Calculated properties

Compound, Symmetry, System, Theory, Remark, Result
PdV, "P4/mmm, #123", cell parameters taken from VAu, r²SCAN, -, density of electronic states g(E) within roughly 0.4 eV on either side of the Fermi level 1.161 states/eV per atom
Sn4PdPtCa2, "Amm2, #38", -, r2SCAN+SOC, -, density of electronic states g(E) within roughly 0.4 eV on either side of the Fermi level 0.313 states/eV per atom
ordered Ti3In0.5Ga0.5N, "Fm-3m, #225", -, GGA-PBEsol, -, density of electronic states g(E) within roughly 0.4 eV on either side of the Fermi level 1.077 states/eV per atom; polycrystalline shear modulus in the Voigt-Reuss-Hill approximation 30.14 GPa; Hill Young's modulus E_H 85.45 GPa; maximum phonon frequency at Γ (simulation cell) 632.7 1/cm; ν_VRH 0.418; polycrystalline longitudinal sound velocity 5.968 km/s
CuRhTi, "Cmcm, #63", -, r²SCAN, -, density of electronic states g(E) within roughly 0.4 eV on either side of the Fermi level 0.460 states/eV per atom
MoNb2N3, "P-6m2, #187", "F_{N} defect (site 2 of 3), 1 out of 24", GGA-PBEsol, -, density of electronic states g(E) within roughly 0.4 eV on either side of the Fermi level 0.456 states/eV per atom
CsRbCd2SbBi, "Pma2, #28", superlattice period 2 + 2, GGA-PBEsol, "doubtful: the k-mesh, or the interpolation on it, may be too coarse", density of electronic states g(E) within roughly 0.4 eV on either side of the Fermi level 0.126 states/eV per atom
Ti3Ta2Al2C3, R-3m, "neutral Al-on-Ti antisite (6-fold site), 40-atom cell", HISS, -, density of electronic states g(E) within roughly 0.4 eV on either side of the Fermi level 0.220 states/eV per atom
Sn3Pd4ScBa2, "P-4m2, #115", "Sc_{Sn}^0 defect (5-fold site), supercell of 30 atoms", HSE, -, density of electronic states g(E) within roughly 0.4 eV on either side of the Fermi level 0.488 states/eV per atom